DFT results

crystal, space group, system, functional, remark, result
K3AuSn4, No. 59, pressure: 3 GPa, HSE06, -, calculated lowest direct bandgap 0.719 eV
ordered SrS0.2Se0.8, No. 139, pressure: 1 GPa, HSE06, -, calculated band gap 3.07 eV
V2AuGe, No. 59, -, r2SCAN, -, site magnetic moment (max.) 1.87 Bohr magnetons; magnetisation μ0M 0.00 T; absolute spin polarisation at the Fermi level 0.00 %; energy by which FM order is favored over the best competing order -117 meV per magnetic atom
zirconium(IV) oxide, -, "Zr-vacancy-assisted migration of Zr-site Sc, monoclinic, 5- charge state", RPA+ on HSE06's orbitals, "The guest and the vacancy have formal charges of one sign, so they may repel, and be kept together only by the definition; this method missed its lab check", migration energy along the [0 0 1] direction 2.48 eV
ErMoC2, No. 62, -, r2SCAN, -, Vzz(Mo) 7.32 ×10²¹ V/m²; electric field gradient asymmetry η at the molybdenum nucleus 0.67; abs(CQ) for Mo 3.90 MHz; highest zero-field quadrupole resonance frequency of the Mo nuclei 1.09 MHz
Ba2SrO3, Immm, +1.5% uniaxial strain along [010], SevenNet-0 (machine-learned potential), -, E_strained − E_unstrained 1.161 meV/atom; axial stress under uniaxial loading (tensile positive) 1.180 GPa
gibbsite Al(OH)3, P21/c, -, r2SCAN+rVV10, -, per-atom electron population of the occupied Al(3p) states 0.7; centre of gravity of the occupied Al 3p states with respect to the top of the valence band -3.89 eV; per-atom electron population of the occupied O(2p) states 5.1; centre of gravity of the occupied O 2p states with respect to the top of the valence band -2.76 eV; per-atom electron population of the occupied H(1s) states 0.3; centre of gravity of the occupied H 1s states with respect to the top of the valence band -5.66 eV
TbPtIn(30-32) surface, No. 189, -, r2SCAN, -, E_vac − EF 3.72 eV